Computed values

With r2SCAN+rVV10, we obtain for orthorhombic HfSi2(010) on top of cubic Cu(111), coincidence cell 3 a work of separation of 3.22 J m-2, a smallest cross-interface atomic separation of 2.25 Å and a ΔΦ (HfSi2 relative to Cu) of -0.554 eV.
Calculations on BaZn(CN2)2 [Pbca] with r2SCAN meta-GGA yield a C a-axis RMS displacement at 298 K of 0.111 Å, a C rms displacement from equilibrium along b, ⟨u_b²⟩^(1/2), at 298 K of 0.102 Å, an rms thermal displacement of C atoms parallel to c at 298 K of 0.100 Å, a N a-axis RMS displacement at 298 K of 0.129 Å, a N rms displacement from equilibrium along b, ⟨u_b²⟩^(1/2), at 298 K of 0.117 Å and an rms thermal displacement of N atoms parallel to c at 298 K of 0.112 Å.
Calculations on SnMo2O7 [P21/c] with r2SCAN+rVV10 yield a total magnetic moment per atom of 0.00 Bohr magnetons per atom.
With r2SCAN meta-GGA, we obtain for BaBiO(BO3) [C2/m] a Ba a-axis RMS displacement at 298 K of 0.098 Å, a Ba rms displacement from equilibrium along b, ⟨u_b²⟩^(1/2), at 298 K of 0.101 Å, an rms thermal displacement of Ba atoms parallel to c at 298 K of 0.099 Å, a Bi a-axis RMS displacement at 298 K of 0.099 Å, a Bi rms displacement from equilibrium along b, ⟨u_b²⟩^(1/2), at 298 K of 0.092 Å and an rms thermal displacement of Bi atoms parallel to c at 298 K of 0.093 Å.
With r2SCAN meta-GGA, we obtain for Si2O(BO3)2 [P321] a crystal density of 1.86 g cm⁻³, a formation energy ΔEcp relative to the most competing phases of 33 meV per atom and a cohesive energy of 6.55 eV/atom.
With HSE06 hybrid DFT, we obtain for C on Si's site next to C on Si's site in 4H-SiC [P63mc] (remark: shallow levels aren't counted) a most positive stable net charge of 2 e and a lowest stable q of 0 e.
Calculations on Mn2ZnC [P63/mmc] with r2SCAN meta-GGA yield a rigidity modulus of 98 GPa and a Young's modulus of 239 GPa.
Calculations on La3Ru4Ge4 [I-43m] with r2SCAN meta-GGA (remark: metallic, and in good metals electrons carry most of the heat) yield a Pugh's ductility index (B/G) of 2.94, a longitudinal speed of sound of 4.79 km/s, a transverse wave speed cT of 2.31 km/s, an average elastic wave velocity vm of 2.60 km/s, a Debye temp. of 283 K and a minimum phonon thermal conductivity of 0.70 W/m-K.
With HISS, we obtain for Hf2PdIn [P4/mmm] a θD from elastic constants of 221.1 K.
With r2SCAN meta-GGA, we obtain for RbC2O2 [C2/m] a Rb a-axis RMS displacement at 298 K of 0.174 Å, a Rb rms displacement from equilibrium along b, ⟨u_b²⟩^(1/2), at 298 K of 0.147 Å, an rms thermal displacement of Rb atoms parallel to c at 298 K of 0.153 Å, a C a-axis RMS displacement at 298 K of 0.161 Å, a C rms displacement from equilibrium along b, ⟨u_b²⟩^(1/2), at 298 K of 0.118 Å and an rms thermal displacement of C atoms parallel to c at 298 K of 0.148 Å.
With r2SCAN meta-GGA, we obtain for NiAuSn2 [Pmmn] an intraband plasma frequency of 5.83 eV, a vF,rms of 7.73 ×10⁵ m/s, a ρ0λ product of 11.7 ×10⁻¹⁶ Ω m², a minimum unscreened plasma frequency of 5.17 eV, a largest intraband plasma frequency of 6.19 eV and a figure of merit ρλ along the optimal transport axis of 10.6 ×10⁻¹⁶ Ω m².
Calculations on Sr3Mo2Al3 [Pm] with r2SCAN meta-GGA yield a calculated band gap of 0.00 eV.
With DFT-LDA, we obtain for the Sn4S5 (001) surface [I4/m] (slab thickness = 8.3 Å) a DOS within ~0.2 eV of EF of 0.465 states/eV per atom.
With r2SCANh, we obtain for zircon-type YVO4 a ΔHf of -3.31 eV/atom.
With r2SCAN meta-GGA, we obtain for Y2AlTe [Cmcm] a minimum swap energy ΔE_swap over pairs of unlike atoms of 1.38 eV.
With SevenNet-0+D3(BJ) (machine-learned potential), we obtain for ordered Mg0.2Hg0.8Se0.4S0.4Te0.2 [C2] a ΔHf of -0.40 eV/atom.
With r2SCAN meta-GGA, we obtain for Fe3Rh4Zn [Pmmm] a total magnetic moment per atom of 1.71 Bohr magnetons per atom.
With r2SCAN+rVV10, we obtain for NaAsBr4 [C2/c] a hull distance of 37 meV per atom, a cohesive energy of 2.57 eV/atom and a crystal density of 3.92 g cm⁻³.
Calculations on BaSnSi2O6 [Cmcm] (at 600 K) with r2SCAN meta-GGA yield a lattice thermal conductivity (κl) along [100] of 2.1 W/m-K, a lattice thermal conductivity κl in the b direction of 1.2 W/m-K and a κ_lat (c axis) of 2.7 W/m-K.
Calculations on TmCuZnS3 [R3m] with r2SCAN+rVV10 yield a crystal density of 5.63 g cm⁻³ and a formation energy ΔEcp relative to the most competing phases of 12 meV per atom.
With r2SCAN meta-GGA, we obtain for Ho(CH3ON)2(HCO2)3 [C2] an electron Fröhlich parameter αe of 12.0, a Fröhlich α (holes) of 8.97 and an average energy of the polar longitudinal-optic modes of 45 meV.
With r2SCAN meta-GGA, we obtain for the Pd6PtIn (111) surface [C2/m] a surface energy σ of 1.66 J m-2.
With r2SCAN+rVV10, we obtain for Ba8BiP4 [C2/m] a magnetisation μ0M of 0.017 T and a P(EF) of 67 %.
Calculations on Ag4Hf3S8 [P4332] with r2SCAN meta-GGA yield a mean atomic volume of 21.3 A^3/atom.
With r2SCAN+DMFT at 600 K with U = 5.1 eV, we obtain for Y2Ru2O7 [Fd-3m] (u: 5.1, double counting: following, bands: r2scan, kelvin: 600) a relative DMFT spectral weight of the magnetic ions at the poorer gap edge (taken as 0 for no gap or a gap set by a wide band) of 0.00 %.
With r2SCAN+SOC, we obtain for TlInAs2O7 [P-1] a hole-band spin splitting of 0.00 meV, a valence-band spin-splitting strength αv of 0.00 eV Å, a conduction-band spin splitting of 0.00 meV and a spin-splitting parameter α of the conduction band of 0.00 eV Å.
Calculations on K2NiO2 [I4/mmm] with r2SCAN+U yield a hull distance of 0.0 meV per atom and a crystal density of 2.85 g cm⁻³.
With r2SCAN meta-GGA, we obtain for Ra(OH)Cl [Pnma] an electron effective mass along the b axis of 0.34 m0, an electron effective mass along a of 0.34 m0 and an electron effective mass along c of 0.35 m0.
Calculations on Ag3CrF7 [Cm] with HSE06 hybrid DFT (remark: doubtful) yield a calculated band gap of 0.79 eV.
Calculations on Zn at the Sc position (Zn_Sc) in KSc2F7 [Cmmm] with r2SCAN with HSE06 band edges (remark: further charges may be stable) yield a PL FWHM (300 K, electron capture, initial charge 0) of 1.01 eV.
With r2SCAN meta-GGA, we obtain for CaCuAs2 [Pnma] a Vzz at the Ca nucleus of -0.46 ×10²¹ V/m², an EFG asymmetry (Ca) of 0.45, a size of the Ca NMR quadrupolar coupling CQ of 0.451 MHz, a highest NQR transition frequency for Ca of 0.095 MHz, a Vzz at the Cu nucleus of 1.49 ×10²¹ V/m² and an EFG asymmetry (Cu) of 0.10.
With r2SCAN meta-GGA, we obtain for BaBi2Mo4O16 [C2/c] a calculated SOC-corrected minimum direct gap of 3.01 eV.